GGA-PBEsol gives A15 Nb3Au (+1% biaxial strain in the (110) plane, other dimensions held) a minimum optical phonon frequency ω_min at the Γ point (imaginary modes negative) of 79.25 cm^-1.

GGA-PBEsol predicts that Na4Li2PSb (space group Amm2) has a minimum optical phonon frequency ω_min at the Γ point (imaginary modes negative) of 69.05 cm^-1.

LDA predicts that fluorite-type platinum dialuminide (-2.4% uniaxial strain along [001]) has a minimum optical phonon frequency ω_min at the Γ point (imaginary modes negative) of 244.3 cm^-1.

r²SCAN predicts that Hf2TiMnAl3 (space group P6mm) (-2% uniaxial strain along [11-20]) (remark: doubtful) has a minimum optical phonon frequency ω_min at the Γ point (imaginary modes negative) of 114.4 cm^-1.

r²SCAN gives InAl6N7 (space group R3m) (+1% uniaxial strain along [0001]) a minimum optical phonon frequency ω_min at the Γ point (imaginary modes negative) of 69.35 cm^-1, a mean electronic dielectric constant ε∞ of 4.684 and a directionally averaged long-wavelength refractive index of 2.164.

rVV10 predicts that Hf2PtS2Se4 (space group P3m1) has a minimum optical phonon frequency ω_min at the Γ point (imaginary modes negative) of 20.08 cm^-1.

SOGGA11 predicts that Ga2AlNAs2 (space group I-4m2) (at 10 GPa) has a minimum optical phonon frequency ω_min at the Γ point (imaginary modes negative) of 22.98 cm^-1.

PET-OMat-S (machine-learned potential) gives V7Re (space group I4/mmm) a minimum optical phonon frequency ω_min at the Γ point (imaginary modes negative) of 133.5 cm^-1.

r²SCAN gives CoWF6 (space group R-3) a minimum optical phonon frequency ω_min at the Γ point (imaginary modes negative) of -181.9 cm^-1.

r²SCAN predicts that BaMgZrSe4 (space group P4/nbm) (+0.8% biaxial strain in the (001) plane) has a minimum optical phonon frequency ω_min at the Γ point (imaginary modes negative) of 35.62 cm^-1, a mean electronic dielectric constant ε∞ of 4.606, a directionally averaged long-wavelength refractive index of 2.146 and a double refraction (ne − no) of -0.038.

vdW-DF2 predicts that NbPd4 (space group I4/m) has a minimum optical phonon frequency ω_min at the Γ point (imaginary modes negative) of 107.2 cm^-1.

r²SCAN predicts that hexagonal Mn3Ge (space group P63/mmc) (-2.4% biaxial strain in the (11-20) plane) has a minimum optical phonon frequency ω_min at the Γ point (imaginary modes negative) of 118.4 cm^-1.